Calculated properties

Crystal & Space group & Method & Result \\
\hline
Pb$_{2}$HgO$_{2}$Cl$_{2}$ & C2/m, #12 & r²SCAN+rVV10 & unit cell volume 301.0 Å³; number of formula units Z 2; volume per atom 21.50 Å³ \\
PbGe$_{3}$S$_{2}$Se$_{2}$ & Imm2, #44 & PBE & unit cell volume 383.9 Å³; number of atoms in the cell 16 \\